{"formula": "cubic Ir₃Sn₇(100) slab", "sg": "Im-3m, no. 229", "case": "terminated by 2 Sn, with IrSn₄ beneath and, on the other side, IrSn₄-terminated, with Ir₄Sn₄ beneath", "xc": "r²SCAN", "surface energy γ̄ (mean of top and bottom surfaces) [J/m²]": 0.88, "average tensile surface stress (τ11 + τ22)/2 [N/m]": 0.6}